DFT results

Formula & Symmetry & Method & Result \\
\hline
K$_2$LaBiSe$_4$ (potassium lanthanum bismuth selenide) & C2 & r²SCAN+rVV10 & unit cell volume (16 atoms) 495.8 Å³ \\
Mg2Sc3Cu & P4/mmm & MACE-MPA-0 (machine-learned potential) & unit cell volume 128.9 Å³; number of atoms in the cell 6 \\